We ran DFT (r2SCAN) on gallium zirconium oxide (Ga₃ZrO₆) [P2₁/c, No. 14] and found that its unit cell volume (Z = 8) is 884.8 Å³. When Li3B2Cl9 [P-1] is calculated with DFT (r2SCAN), the unit cell volume (Z = 2) is 651.3 Å³.